Computed values

With DFT (r2SCAN), we obtain for the 99Ru Mössbauer spectrum of Ti5TaRu6 in Immm a mean IS (vs. metallic Ru) of 0.02 mm/s.